Within rev-vdW-DF2, Ru2TaZr (P4/mmm, #123) is found to have a cell volume V of 65.90 Å³ and a number of atoms in the cell of 4.
Within DFT (PBE), WReO6 (Fm-3m) is found to have a cell volume V of 443.7 Å³ and a number of formula units Z of 4.
GeLa3N (P4/mmm, #123) was studied in r2SCAN meta-GGA, where its cell volume V (5 atoms) equals 123.4 Å³.
Within r2SCAN meta-GGA, Ba3SrNi (Pm-3m) is found to have a cell volume V (5 atoms) of 249.2 Å³ and a volume per atom of 49.85 Å³.
stannite Cu2MnSnSe4 (I-42m) was studied in HSE06 hybrid DFT, where its cell volume V (Z = 2) equals 388.5 Å³.
MgSc2Ni (P4/mmm) was studied in PET-OMat-S (machine-learned potential), where its cell volume V (4 atoms) equals 79.09 Å³.
KCuPu2S4 (Cmcm) was studied in r2SCAN meta-GGA, where its cell volume V (Z = 4) equals 767.0 Å³.
LaScS3 (Pnma) was studied in r2SCAN meta-GGA, where its cell volume V (Z = 4) equals 433.8 Å³.
InBPSb (P3m1) was studied in PBE0-1/3, where its cell volume V equals 85.44 Å³ and its number of atoms in the cell equals 4.
Mg2Nb2Se7 (C2/m, #12) was studied in DFT-LDA, where its cell volume V (Z = 2) equals 588.2 Å³.
Cr2MoTe6 (P3m1, #156) was studied in r2SCAN meta-GGA, where its cell volume V equals 249.8 Å³ and its number of formula units Z equals 1.
KO4PuSr (Cm, #8) was studied in r2SCAN meta-GGA, where its cell volume V (Z = 4) equals 476.6 Å³.
Within DFT (PBEsol), CsSe4TlY2 (P-6m2, #187) is found to have a cell volume V (Z = 1) of 235.7 Å³ and a volume per atom of 29.46 Å³.
Within r2SCAN+D4, BaLi2Si4 (Ima2, #46) is found to have a cell volume V (Z = 8) of 1298 Å³ and a volume per atom of 23.18 Å³.
Within r2SCAN meta-GGA, Gd3Li4Pb4 (Immm, #71) is found to have a cell volume V of 519.6 Å³ and a number of atoms in the cell of 22.
rock-salt NaF (Fm-3m) was studied in DFT (PBEsol), where its cell volume V equals 99.18 Å³, its number of formula units Z equals 4 and its volume per atom equals 12.40 Å³.